DFT results

Pt3IrSc2Si4 [P-4m2] by r2SCAN -> interband contribution to ε2 at 3 eV 15, interband contribution to ε2 at 5 eV 8.4
GaCuPdSr [R3m] by r2SCAN -> interband contribution to ε2 at 3 eV 4.6, interband contribution to ε2 at 5 eV 4.7
AlCuPtBa [R3m] by r2SCAN -> interband contribution to ε2 at 3 eV 5.3, interband contribution to ε2 at 5 eV 3.9
CuAu6Al [Cmmm] by r2SCAN -> interband contribution to ε2 at 3 eV 8.1, interband contribution to ε2 at 5 eV 5.3
La4Ni3Pt [Pmm2] by r2SCAN -> interband contribution to ε2 at 0.5 eV 44, interband contribution to ε2 at 0.75 eV 27, interband contribution to ε2 at 1 eV 20, interband contribution to ε2 at 1.25 eV 21, interband contribution to ε2 at 1.5 eV 23, interband contribution to ε2 at 2 eV 21
Mn3Co3Ga2 [Pmmm] by r2SCAN -> interband contribution to ε2 at 0.5 eV 43, interband contribution to ε2 at 0.75 eV 48, interband contribution to ε2 at 1 eV 40, interband contribution to ε2 at 1.25 eV 35, interband contribution to ε2 at 1.5 eV 27, interband contribution to ε2 at 2 eV 19
SnIrNiHf [F-43m] by r2SCAN -> interband contribution to ε2 at 0.5 eV 39, interband contribution to ε2 at 0.75 eV 12, interband contribution to ε2 at 1 eV 8.7, interband contribution to ε2 at 1.25 eV 27, interband contribution to ε2 at 1.5 eV 13, interband contribution to ε2 at 2 eV 16
Ga2Ru2Mg [P4/mbm] by r2SCAN -> interband contribution to ε2 at 0.5 eV 15, interband contribution to ε2 at 0.75 eV 27, interband contribution to ε2 at 1 eV 34, interband contribution to ε2 at 1.25 eV 29, interband contribution to ε2 at 1.5 eV 29, interband contribution to ε2 at 2 eV 25
Ca3Bi2Sb [P63/mcm] by r2SCAN+rVV10 -> interband contribution to ε2 at 0.5 eV 0.31, interband contribution to ε2 at 0.75 eV 0.13, interband contribution to ε2 at 1 eV 0.15, interband contribution to ε2 at 1.25 eV 0.17, interband contribution to ε2 at 1.5 eV 0.18, interband contribution to ε2 at 2 eV 0.55
In2Ag3Sc4 [C2/m] by r2SCAN -> interband contribution to ε2 at 3 eV 10, interband contribution to ε2 at 5 eV 10
ordered Sn0.25Ge0.75 [P-4m2] by r2SCAN -> interband contribution to ε2 at 0.5 eV 3.7, interband contribution to ε2 at 0.75 eV 5.1, interband contribution to ε2 at 1 eV 5.7, interband contribution to ε2 at 1.25 eV 9.7, interband contribution to ε2 at 1.5 eV 15, interband contribution to ε2 at 2 eV 14
MgSc6Sb2 [P-62m] by r2SCAN -> interband contribution to ε2 at 3 eV 11, interband contribution to ε2 at 5 eV 9.2
Au6Sr2Si3 [P-62m] by r2SCAN -> interband contribution to ε2 at 0.5 eV 44, interband contribution to ε2 at 0.75 eV 36, interband contribution to ε2 at 1 eV 37, interband contribution to ε2 at 1.25 eV 25, interband contribution to ε2 at 1.5 eV 20, interband contribution to ε2 at 2 eV 15
Al2NiHf6 [P-62m] by r2SCAN -> interband contribution to ε2 at 3 eV 12, interband contribution to ε2 at 5 eV 8.9
PtMn2MoN [P4/mmm] by r2SCAN -> interband contribution to ε2 at 3 eV 12, interband contribution to ε2 at 5 eV 9.5
ZnPtSr3 [P2_1/m] by r2SCAN -> interband contribution to ε2 at 0.5 eV 48, interband contribution to ε2 at 0.75 eV 25, interband contribution to ε2 at 1 eV 18, interband contribution to ε2 at 1.25 eV 15, interband contribution to ε2 at 1.5 eV 12, interband contribution to ε2 at 2 eV 7.1
AlCu2MgLa [I-4m2] by r2SCAN -> interband contribution to ε2 at 0.5 eV 98, interband contribution to ε2 at 0.75 eV 63, interband contribution to ε2 at 1 eV 27, interband contribution to ε2 at 1.25 eV 20, interband contribution to ε2 at 1.5 eV 14, interband contribution to ε2 at 2 eV 16
Sn2Al4NiCa2 [I4/mmm] by r2SCAN -> interband contribution to ε2 at 0.5 eV 24, interband contribution to ε2 at 0.75 eV 23, interband contribution to ε2 at 1 eV 11, interband contribution to ε2 at 1.25 eV 10, interband contribution to ε2 at 1.5 eV 10, interband contribution to ε2 at 2 eV 22
ZnRuLa4 [F-43m] by r2SCAN -> interband contribution to ε2 at 0.5 eV 117, interband contribution to ε2 at 0.75 eV 71, interband contribution to ε2 at 1 eV 54, interband contribution to ε2 at 1.25 eV 46, interband contribution to ε2 at 1.5 eV 33, interband contribution to ε2 at 2 eV 23
TiV2Ru [Immm] by r2SCAN -> interband contribution to ε2 at 3 eV 25, interband contribution to ε2 at 5 eV 12
CoB [Pnma] by r2SCAN -> interband contribution to ε2 at 0.5 eV 23, interband contribution to ε2 at 0.75 eV 29, interband contribution to ε2 at 1 eV 50, interband contribution to ε2 at 1.25 eV 53, interband contribution to ε2 at 1.5 eV 47, interband contribution to ε2 at 2 eV 27
W3Ta [Fm-3m] by r2SCAN -> interband contribution to ε2 at 0.5 eV 40, interband contribution to ε2 at 0.75 eV 36, interband contribution to ε2 at 1 eV 28, interband contribution to ε2 at 1.25 eV 32, interband contribution to ε2 at 1.5 eV 30, interband contribution to ε2 at 2 eV 20
Nb3Ta8 [C2/m] by r2SCAN -> interband contribution to ε2 at 3 eV 17, interband contribution to ε2 at 5 eV 18
Ru2YbGe2 [I4/mmm] by r2SCAN -> interband contribution to ε2 at 0.5 eV 57, interband contribution to ε2 at 0.75 eV 33, interband contribution to ε2 at 1 eV 22, interband contribution to ε2 at 1.25 eV 16, interband contribution to ε2 at 1.5 eV 14, interband contribution to ε2 at 2 eV 15
SnAu3Sr2 [Imm2] by r2SCAN -> interband contribution to ε2 at 3 eV 4.8, interband contribution to ε2 at 5 eV 5.5
Hf4O [Cmce] by r2SCAN -> interband contribution to ε2 at 0.5 eV 35, interband contribution to ε2 at 0.75 eV 33, interband contribution to ε2 at 1 eV 28, interband contribution to ε2 at 1.25 eV 25, interband contribution to ε2 at 1.5 eV 20, interband contribution to ε2 at 2 eV 22
Ga2IrSc [P2_1/m] by r2SCAN -> interband contribution to ε2 at 0.5 eV 44, interband contribution to ε2 at 0.75 eV 35, interband contribution to ε2 at 1 eV 29, interband contribution to ε2 at 1.25 eV 25, interband contribution to ε2 at 1.5 eV 17, interband contribution to ε2 at 2 eV 16
LiBaAgAs2 [I-4m2] by r2SCAN -> interband contribution to ε2 at 3 eV 11, interband contribution to ε2 at 5 eV 6.8
AlVZr2N [P4/mmm] by r2SCAN -> interband contribution to ε2 at 0.5 eV 25, interband contribution to ε2 at 0.75 eV 27, interband contribution to ε2 at 1 eV 29, interband contribution to ε2 at 1.25 eV 26, interband contribution to ε2 at 1.5 eV 22, interband contribution to ε2 at 2 eV 21
Ag2Al3 [P1] by r2SCAN -> interband contribution to ε2 at 0.5 eV 172, interband contribution to ε2 at 0.75 eV 77, interband contribution to ε2 at 1 eV 57, interband contribution to ε2 at 1.25 eV 38, interband contribution to ε2 at 1.5 eV 27, interband contribution to ε2 at 2 eV 19
CuPtZrMg [F-43m] by r2SCAN -> interband contribution to ε2 at 0.5 eV 59, interband contribution to ε2 at 0.75 eV 33, interband contribution to ε2 at 1 eV 28, interband contribution to ε2 at 1.25 eV 20, interband contribution to ε2 at 1.5 eV 14, interband contribution to ε2 at 2 eV 14
Zr4HfSc [Immm] by r2SCAN -> interband contribution to ε2 at 3 eV 24, interband contribution to ε2 at 5 eV 7.6